Computed values

With r²SCAN, we obtain for Y3SbO7 in Cmcm a highest mode slope of 5.5 cm-1/GPa, a highest mode Gruneisen parameter of 1.16, a least Gruneisen parameter of modes from 50 cm-1 of 0.2 and a bulk modulus of 169 GPa. With r²SCAN, we obtain for the (0001) surface of Zr₅CuBi₃ intermetallic in P6₃/mcm (terminated by ZrCu (out of Zr₂Cu) over Zr₃Bi₃) a work function of 3.41 eV. With PET-MAD-S 1.6 (machine-learned potential), we obtain for HgCd₂Se₂Te in P3m1 a formation energy of -0.55 eV/atom. With PBEsol, we obtain for titanium manganese antimonide (TiMnSb) in P4/nmm a density of states within about 0.2 eV of the Fermi level of 0.582 states/eV per atom. Calculations on calcium indium arsenide (CaIn₂As₂) in P6₃/mmc with r2SCAN+rVV10 yield a band centre from the valence band top (filled shells, As 4p) of -3.12 eV. Calculations on In2GeTe4 in I-4 with r2SCAN and r2SCAN+rVV10 yield a highest polar longitudinal frequency of 177 cm-1. Calculations on mercury beryllium sulfide (Hg₃BeS₄) in I4̄2m with HSE06 + SOC yield a undoped Seebeck coefficient (900 K) of -520 μV/K. Calculations on crystalline Nb3Cr on amorphous HfO2 with r²SCAN (remark: a learned potential made the glass) yield a work function of the parted electrode of 4.346 eV and a unrelaxed work of separation of 3.108 J/m².